First-principles data

## orthorhombic Mn2Co3Al (Cmmm)
DFT (PBEsol) results
electron-phonon resistivity at 300 K along the direction of highest conductivity: 8.44 μΩ·cm

## trigonal Hf6ON2 (P-31m)
r2SCAN meta-GGA results
electron-phonon resistivity at 300 K along the direction of highest conductivity: 108.18 μΩ·cm

## monoclinic ScHfB4 (C2/m)
DFT (PBEsol) results
electron-phonon resistivity at 300 K along the direction of highest conductivity: 7.39 μΩ·cm
resistivity anisotropy ρ_max/ρ_min: 1.48
electron-phonon resistivity at 77 K in the Ziman approximation: 0.40 μΩ·cm
temperature coefficient of resistivity (TCR) due to electron-phonon scattering at 300 K: 0.540 % per K
Drude scattering time τ at 300 K: 24.9 fs
PBEsol plasma energy: 4.83 eV

## orthorhombic Nb3ZnC (Cmcm)
r2SCAN meta-GGA results
electron-phonon resistivity at 300 K along the direction of highest conductivity: 34.47 μΩ·cm

## tetragonal Mg2HfIr2Ag (P4/mmm)
DFT (PBEsol) results
electron-phonon resistivity at 300 K along the direction of highest conductivity: 4.97 μΩ·cm
resistivity anisotropy ρ_max/ρ_min: 2.99
electron-phonon resistivity at 77 K in the Ziman approximation: 1.66 μΩ·cm
temperature coefficient of resistivity (TCR) due to electron-phonon scattering at 300 K: 0.355 % per K
Drude scattering time τ at 300 K: 23.9 fs
PBEsol plasma energy: 4.79 eV

## ScOs2 (P63/mmc)
r2SCAN meta-GGA results
electron-phonon resistivity at 300 K along the direction of highest conductivity: 34.59 μΩ·cm
resistivity anisotropy ρ_max/ρ_min: 2.96
r2SCAN electron-phonon resistivity at 77 K in the Ziman approximation: 11.05 μΩ·cm
r2SCAN relative temperature coefficient of the electron-phonon resistivity, d(ln ρ)/dT, at 300 K: 0.353 % per K
electron transport lifetime τ_tr at 300 K (Drude model, r2SCAN): 4.7 fs
plasma energy ħω_p (r2SCAN): 4.12 eV

## tetragonal Pd2Ag3Zn (P4/mmm)
DFT (PBEsol) results
electron-phonon resistivity at 300 K along the direction of highest conductivity: 2.21 μΩ·cm
resistivity anisotropy ρ_max/ρ_min: 1.13
electron-phonon resistivity at 77 K in the Ziman approximation: 0.43 μΩ·cm
temperature coefficient of resistivity (TCR) due to electron-phonon scattering at 300 K: 0.353 % per K
Drude scattering time τ at 300 K: 41.0 fs
PBEsol plasma energy: 7.06 eV